Calculated properties

## CaFAt (space group P4/nmm), sheet, 2 layers
HSE06+D3 results
cleaving energy: 0.18 J/m2

## CdK2P2Rb2 (space group R-3m, no. 166), (11-20) face, t_film = 11.6 Å
HSE06 hybrid DFT results
calculated direct gap E_g,dir: 1.008 eV

## CuHfInIr (space group F-43m, no. 216)
r2SCAN meta-GGA results
ε′(633 nm): 2.2
imaginary part of the relative permittivity at 633 nm: 14

## cubic SrHfO3 (space group Pm-3m), holes
HSE06+SOC results
thermoelectric power (TEP) at 900 K with doping of 1e+18 per cubic centimetre: 856 uV/K
thermoelectric power (TEP) at 900 K with doping of 1e+19 per cubic centimetre: 658 uV/K
thermoelectric power (TEP) at 900 K with doping of 1e+20 per cubic centimetre: 460 uV/K
thermoelectric power (TEP) at 900 K with doping of 1e+21 per cubic centimetre: 264 uV/K

## Ag2BaGa (space group R-3m, no. 166)
PET-OMAD-S (machine-learned potential) results
stiffness matrix element C44: 10.52 GPa
ν_H: 0.335
polycrystalline longitudinal elastic wave velocity v_l: 3.092 km/s
transverse sound velocity v_t of the polycrystalline aggregate: 1.541 km/s
Debye temperature Θ_D from the average sound velocity: 175.0 K

## ZnAlSbSe (space group R3m)
DFT (PBEsol) results
B_0: 55 GPa

## Co2FeTi (space group P4/mmm, no. 123)
r2SCAN meta-GGA results
ratio of absorption cross-section to particle volume for a small sphere suspended in water at wavelengths of 400 to 700 nm: 9.0 μm²/μm³
ratio of absorption cross-section to particle volume for a small sphere suspended in water at wavelengths of 700 to 1350 nm: 4.1 μm²/μm³

## NbMn2 (space group Fd-3m)
r²SCAN+rVV10 results
ρ_calc: 8.01 g/cm3
energy relative to competing phases: 55 meV atom⁻¹
E_coh: 4.58 eV atom⁻¹
total DOS at the Fermi energy: 0.91 per eV per atom

## LiGaAs2O7 (space group C2)
GW (G0W0 from r²SCAN) results
calculated bandgap: 6.15 eV

## Co3CuPt2 (space group P2/m, no. 10)
PBEsol+DMFT results
largest persistent d-electron local moment in the paramagnet: 1.240 μ_B
largest instantaneous d-shell moment m_inst: 1.752 μ_B
ratio of the quasiparticle effective mass to the band mass: 2.768

## As4CdGa4S (space group R3m, no. 160), conduction electrons
HSE06+SOC results
thermoelectric power (TEP) at 900 K with doping of 1e+18 per cubic centimetre: -323 uV/K
thermoelectric power (TEP) at 900 K with doping of 1e+19 per cubic centimetre: -157 uV/K
thermoelectric power (TEP) at 900 K with doping of 1e+20 per cubic centimetre: -104 uV/K

## Ag5F6 (space group C2/m, no. 12)
r2SCAN meta-GGA results
⟨q_Bader⟩(Ag): 0.86 e
⟨q_Bader⟩(F): -0.71 e

## Sc4C3 (space group I-43d), Na substituting for Sc, 1 in 16
HSE06 hybrid DFT results
calculated widest gap in the density of states around E_F: 0.982 eV
calculated HOMO-LUMO gap: 0.000 eV

## I8Mn3Na (space group R-3m, no. 166)
r²SCAN+U+rVV10 results
site-resolved magnetic moment (Mn): 4.56 μ_B

## CuPN2 (space group I-42d), C on N's site
HSE06 hybrid DFT results
acceptor level (1-/0) above E_v: 1.19 eV
acceptor level (1-/0) below E_c: 2.10 eV

## AgBaZn2 (space group R3m, no. 160), (11-20) face, t_film = 6.7 Å
r²SCAN+SOC results
work function φ: 2.34 eV

## IrSr2 (space group Fm-3m, no. 225), (110) face
r2SCAN meta-GGA results
surface energy σ: 0.63 J/m2

## CoFe2P2Rh (space group Pmc21, no. 26)
r²SCAN+SOC results
m_orb(Rh) for M ∥ b: 0.005 μ_B
Rh orbital moment for magnetization along the c axis: 0.006 μ_B

## HfNbSi2 (space group Pmc21, no. 26)
r2SCAN meta-GGA results
G-modulus: 102 GPa
Young modulus: 256 GPa
transverse contraction ratio: 0.26
ρ_calc: 8.44 g/cm3
bulk modulus: 176 GPa
Ranganathan–Ostoja-Starzewski anisotropy index: 0.34

## Cu3SbS3 (space group P212121)
r2SCAN meta-GGA results
barycentre of the filled part of the S 3p band referenced to the valence band edge E_v: -4.16 eV

## BaSrAu2P2 (space group P-3m1)
r2SCAN meta-GGA results
lowest optical-branch frequency at the BZ center (negative for an imaginary mode): 55.43 cm⁻¹

## CdSe2Zn (space group Cm, no. 8), Sm replacing Cd, 2a site (0.24, 0, 0.73), most favorable growth conditions for the defect
r²SCAN+rVV10 with HSE06 band edges results
formation energy with the Fermi level at midgap: 0.96 eV

## C16H20CoN14S2 (space group P-1, no. 2), (010) face, terminated by H (out of 3 H), with 2 H (out of H2N2), C (out of CH), C, H (out of CH), 2 N (out of H2N2), 2 H (out of 3 H) and CHN beneath
r²SCAN+rVV10 results
tensile surface stress τ averaged over in-plane directions: 0.1 N/m

## B2EuO4 (space group P21/c, no. 14), (101) face
r2SCAN meta-GGA results
surface energy σ: 0.70 J/m2

## GaNb6Pt (space group Pm-3, no. 200)
PET-OMat-S (machine-learned potential) results
lowest optical-branch frequency at the BZ center (negative for an imaginary mode): 92.02 cm⁻¹

## BaNdAgTe2Se (space group Cmcm)
r²SCAN+rVV10 results
Ag–Se nearest-neighbor distance: 2.71 Å
Ag–Te nearest-neighbor distance: 2.79 Å
Nd–Se nearest-neighbor distance: 2.99 Å
Ba–Se nearest-neighbor distance: 3.29 Å

## F4NiSr (space group Cmc21, no. 36)
r²SCAN+U results
remark: has imaginary modes
frequency of the most unstable phonon mode: -36 cm⁻¹
maximum phonon frequency: 538 cm⁻¹
frequency of the uppermost LO branch as q → 0: 530 cm⁻¹

## Ge2S3Te (space group C2, no. 5), under uniaxial strain of -0.5% in the [010] direction
DFT (PBEsol) results
calculated bandgap: 1.25 eV

## GeNiO3 (space group Pmma, no. 51)
r²SCAN+U results
hull distance: 118 meV atom⁻¹
ρ_calc: 5.39 g/cm3

## Pd3RhSc4 (space group P4/mmm, no. 123)
r2SCAN meta-GGA results
plasma frequency ω_p: 5.60 eV
root-mean-square Fermi velocity: 6.03 ×10⁵ m/s
bulk resistivity × electron mean free path: 10.0 ×10⁻¹⁶ Ω m²
lowest plasma frequency ω_p: 5.44 eV
ω_p,max: 5.89 eV
ρ_0λ along the best axis: 9.70 ×10⁻¹⁶ Ω m²

## Au2BaLaSn2 (space group P-3m1, no. 164), under uniaxial strain of +1.5% in the [0001] direction
r2SCAN meta-GGA results
volume per atom: 29.1 Å³/atom

## AlAs2B (space group P-4m2, no. 115), under uniaxial strain of -1.6% in the [001] direction
MS2 results
volume per atom: 17.9 Å³/atom